DFT (r2SCAN) predicts that rhombohedral CsClF₆ in #166 has a Pugh's ductility index (B/G) of 2.34, a speed of sound (longitudinal) of 2.51 km s⁻¹, a vt of 1.31 km s⁻¹, a mean acoustic wave velocity of 1.47 km s⁻¹, a Debye temperature (ΘD) of 167 K and an amorphous limit of the lattice thermal conductivity of 0.42 W/(m·K).
hybrid DFT (HSE06) predicts that O as an interstitial at the interface of Y3Si5(0001) on Si(111) (1.3×10¹⁴ per cm²) (remark: another sort of site lies lower; an idealized interface; the same calculation in r2SCAN failed its lab check) has an interstitial energy in the silicon interior with respect to the main interface site of 1.41 eV, an E(interstitial at interface) − E(main interface site) of 0.00 eV and a ΔE (main interface site → interstitial site in bulk Y₃Si₅) of 0.99 eV.
r²SCAN+U and HSE06 gives trigonal Fe₂YBa₃O₉ in #156 an elastic tensor component C11 of 208 GPa, an elastic tensor component C12 of 72.8 GPa, an elastic tensor component C13 of 72.0 GPa, an elastic tensor component C33 of 220 GPa, an elastic tensor component C44 of 47.6 GPa and an elastic tensor component C14 of 2.6 GPa.
DFT (r2SCAN) gives Ta4Ga2N in Pbam a D(EF) with spin-orbit interaction of 0.30 per eV per atom.
DFT (r2SCAN) gives tetragonal AuNaF₄ in #140 a Na RMS displacement per axis at 0 K of 0.070 Å, an Au RMS displacement per axis at 0 K of 0.034 Å and a F RMS displacement per axis at 0 K of 0.067 Å.
DFT (r2SCAN) predicts that monoclinic ZrK₂Ge₂O₇ in #15 (at a temperature of 300 K) has an intragranular κ_lat along the a axis (grain size 100 nm) of 2.0 W/(m·K), a b-axis lattice thermal conductivity of a single 100 nm grain of 1.9 W/(m·K) and a phonon thermal conductivity in the c direction inside one 100 nm grain of 1.7 W/(m·K).
r²SCAN+U shifted to the HSE06 gap gives rhombohedral SrCoS₂O₈ in #148 a static refractive index n(0) of 1.70, an optical dielectric constant of 2.88, a n(589 nm) of 1.71, a static electronic birefringence of 0.018, a double refraction for 589 nm light of 0.018 and an Abbe's number of 70.
DFT-PBEsol gives rhombohedral InZnPSe in #160 (temperature: 300) a lattice thermal conductivity along the most conductive direction at 300 K from the Boltzmann transport equation with PBEsol of 15.20 W/(m·K), an average lattice thermal conductivity of the isotopically pure crystal at 300 K (BTE, PBEsol) of 15.18 W/(m·K), a τ_4ph⁻¹/τ_tot⁻¹ of heat-carrying modes (300 K, BTE, PBEsol) of 19.7 %, a phonon mean free path at 50% cumulative lattice thermal conductivity at 300 K (BTE, PBEsol) of 102.3 nm, an a-axis lattice thermal conductivity at 300 K (BTE, PBEsol) of 15.20 W/(m·K) and a κph,b (300 K, PBEsol BTE) of 15.20 W/(m·K).
DFT (r2SCAN) predicts that monoclinic ScPtSr₂O₆ in #12 (remark: has imaginary modes; without LO-TO splitting) has a highest optical phonon frequency at Γ of 779 cm-1.
DFT (r2SCAN) predicts that rhombohedral Mg₂Bi₃Sb₃O₁₄ in #166 has a density-of-states mass of conduction electrons of 0.96 m_e, a NC (300 K) of 2.3e+19 cm^-3, an energy separation to the next conduction band of 0.29 eV, a mh* of 4.6 m_e, a valence band DOS mass of 8.4 m_e and a valence band effective density of states Nv at 300 K of 6.1e+20 cm^-3.
DFT (r2SCAN) predicts that orthorhombic ScY₃ in #25 has a reflectance at 450 nm of 58 %, a reflectance at 550 nm of 53 %, a reflectance at 633 nm of 54 % and a reflectance at 650 nm of 53 %.
r²SCAN+SOC predicts that monoclinic C₄H₆N₃NaO₆ in #14 has a valence-band spin-splitting energy of 0.00 meV, an α (VB spin splitting) of 0.00 eV Å, a conduction-band spin splitting Δc of 0.00 meV and a conduction-band spin-splitting constant α of 0.00 eV Å.
DFT (r2SCAN) predicts that tetragonal SnAl₂Zr₅ in #140 has an average Bader charge of Zr of 0.88 e, an average Bader charge of Al of -1.27 e and an average Bader charge of Sn of -1.86 e.
DFT (r2SCAN) gives CuTcO4Br in P-1 an electron effective mass m* (in-plane) of 8.2 m_e, a density-of-states mass of conduction electrons of 8.9 m_e, a NC (300 K) of 6.6e+20 cm^-3, a splitting between the lowest CB and the next like-spin CB of 0.00 eV, a mh* of 8.2 m_e and a hole mass mh along the layers of 9.5 m_e.
HSE06+SOC gives AlAs0.9375Sb0.0625/In0.375Al0.625As on AlAs0.9375Sb0.0625(001) an Ec(second layer) - Ec(first layer) of 0.125 eV, an Ev(first layer) - Ev(second layer) of -0.195 eV, a calculated energy gap of the first layer of 1.86 eV and a calculated energy gap of the second layer of 1.78 eV.
DFT (r2SCAN) gives orthorhombic WMoNb₂ in #40 a density of 11.30 g/cm^3, a ⟨dNN⟩ of 2.640 Å, a lattice parameter along the a axis of 5.167 Å, a b of 7.271 Å, a unit cell dimension c of 7.286 Å and an average distance between Nb and its 14 nearest neighbours of 2.995 Å.
PBEsol+DMFT gives orthorhombic Cu₄Pt₂Co in #71 a largest screened d-shell local moment in the paramagnetic phase of 1.660 μ_B and a maximum equal-time d-shell moment of 1.870 μ_B.
r²SCAN+rVV10 with HSE06 band edges predicts that a KBiS₂(10-14)/Si(100) heterostructure has an Ev(film) - Ev(substrate) of -0.932 eV and an Ec(film) - Ec(substrate) of -0.355 eV.
DFT (r2SCAN) predicts that Y2AlSnC in P4/mmm has an EFG Vzz (Y) of -15.9 ×10²¹ V/m², an EFG asymmetry parameter η at the Y site of 0.04, an EFG Vzz (Al) of -5.08 ×10²¹ V/m², an EFG asymmetry parameter η at the Al site of 0.00, a modulus of the aluminum nuclear quadrupole coupling e²Qq/h of 18.0 MHz and a highest ν_NQR(Al) of 5.41 MHz.
PET-OMat-S (machine-learned potential) predicts that tetragonal Al₃Co₄Si in #123 has an enthalpy of formation of -0.59 eV/atom.
r²SCAN, against HSE06's band edges gives a Co interstitial defect in monoclinic ZrSi₂O₆ in #15 a donor ionisation energy (EC − ED) of 1.08 eV, an EA − EV of 5.71 eV and a depth of the defect's deepest level from the nearer band edge of 3.14 eV.
PBE0 predicts that a La–Mg defect pair (La_Hf–Mg_Hf) in ZrHfO₄ in #7 (chemically ordered alloy) (remark: the host may rearrange around La_Hf–Mg_Hf(+1)) has a (0/+) CTL above the VBM of 0.95 eV.
WC predicts that rhombohedral PbIn₂BaCl₆ in #146 has a conduction-band effective mass of 1.31 m_e.
hybrid DFT (HSE06) predicts that monoclinic Ag₈Te₂S in #12 has a calculated band gap Eg of 0.00 eV.